r²SCAN+U gives rhombohedral MoBO3 in R-3c, no. 167 a largest atomic moment of 1.82 μB, a magnetisation of 0.00 T and a lead of parallel spins over the best other order of -9 meV per magnetic atom.
r2SCAN gives tetragonal GaRh6Ru in P4/mmm, no. 123 an electrons per atom (filled shells, Ru 4d) of 7.1, a band centre from the Fermi level (filled shells, Ru 4d) of -3.23 eV, an electrons per atom (filled shells, Rh 4d) of 8.2, a band centre from the Fermi level (filled shells, Rh 4d) of -3.00 eV, an electrons per atom (filled shells, Ga 4s) of 1.2 and a band centre from the Fermi level (filled shells, Ga 4s) of -7.27 eV.
PBEsol predicts that orthorhombic Rh2B in Pnnm, no. 58 has a formation energy of -0.3 eV per atom.
r2SCAN predicts that Ti3GaC in Cmcm has a density of states within about 0.2 eV of the Fermi level of 0.617 states/eV per atom.
r²SCAN+rVV10 gives hexagonal Mg3LaAs3 in P6_3/mmc, no. 194 a bulk over shear modulus of 1.70, a longitudinal sound speed of 5.07 km/s, a transverse sound speed of 2.91 km/s, a mean sound speed of 3.24 km/s, a Debye temperature of 328 K and a minimum lattice thermal conductivity of 0.70 W/(m K).
r²SCAN+U predicts that monoclinic VLuF7 in P2_1/m, no. 11 has an electrons per atom (filled shells, Lu 5d) of 0.9, a band centre from the valence band top (filled shells, Lu 5d) of -4.50 eV, an electrons per atom (filled shells, Lu 4f) of 14, a band centre from the valence band top (filled shells, Lu 4f) of -1.97 eV, an electrons per atom (filled shells, V 3d) of 2.7 and a band centre from the valence band top (filled shells, V 3d) of -4.00 eV.
r2SCAN gives tetragonal Hf2Gd2O5S2 in I4/mmm, no. 139 a mean spins with what they induce (Gd) of 7 μB.
HSE06 gives amorphous Si-Ta-Y-Al-O (cation ratio Si:Ta:Y:Al = 65:13:12:10) (remark: a learned potential made the glass) a theoretical gap with tail states of 5.140 eV.
r²SCAN + SOC predicts that holes in rhombohedral Al7S10 in R32, no. 155 has a highest power factor over relaxation time (300 K) of 7.4 ×10¹⁰ W/(m K² s), a highest power factor over relaxation time (600 K) of 10 ×10¹⁰ W/(m K² s) and a highest power factor over relaxation time (900 K) of 13 ×10¹⁰ W/(m K² s).
r²SCAN+U+rVV10 gives Tl2CuCrBr6 in Fm-3m a theoretical band gap of 0.7 eV.
PBEsol predicts that triclinic PuCs2Br3Cl3 in P1, no. 1 has a formation energy of -1.9 eV per atom.
r²SCAN+rVV10 shifted to the HSE06 gap gives tetragonal GaAuMg2Se4 in I-42m, no. 121 a refractive index at long wavelengths of 2.50, an electronic permittivity of 6.23, a refractive index at 589 nm of 2.82, a birefringence at long wavelengths of 0.103, a birefringence at 589 nm of 0.189 and an onset of direct absorption at 1 per μm of 2.00 eV.
r2SCAN predicts that filled skutterudite Fe4GdP12 has a shear modulus of 131 GPa, a Young's modulus of 311 GPa, a Poisson ratio of 0.18, a density of 5.34 g/cm³, a hydrostatic bulk modulus of 164 GPa and a universal anisotropy index of 0.01.
r2SCAN gives tetragonal IrCaPN in P4/nmm, no. 129 a field gradient Vzz (Ca) of -2.74 ×10²¹ V/m², a field gradient's asymmetry (Ca) of 0.00, a quadrupole coupling size (Ca) of 2.70 MHz, a highest NQR line (Ca) of 0.579 MHz, a field gradient Vzz (P) of -3.09 ×10²¹ V/m² and a field gradient's asymmetry (P) of 0.00.
Boltzmann equation in PET-MAD, on a structure that the potential relaxed and DFT didn't predicts that monoclinic AlGaPbO4 in Cc, no. 9 (temperature: 300) has a mean lattice thermal conductivity at 300 K by the Boltzmann equation in a learned potential of 1.22 W/(m K), a lattice thermal conductivity in its best direction at 300 K by the Boltzmann equation in a learned potential of 1.43 W/(m K), a lattice thermal conductivity in its worst direction at 300 K by the Boltzmann equation in a learned potential of 0.99 W/(m K), a ratio of the best direction's lattice thermal conductivity to the worst's at 300 K by the Boltzmann equation in a learned potential of 1.44, a mean lattice thermal conductivity with one isotope of each element at 300 K by the Boltzmann equation in a learned potential of 1.22 W/(m K) and a mean width of the phonons, as a share of their frequency, at 300 K by the Boltzmann equation in a learned potential of 4.94 %.
r²SCAN+rVV10 gives rhombohedral U3Na4S8 in R-3m, no. 166 a hole mass (in the ab plane) of 14 m_e.